{"formula": "TcTiPb2O6", "sg": "C2/m", "xc": "HSE06", "volume of the conventional unit cell (Z = 2) [Å³]": 246.2}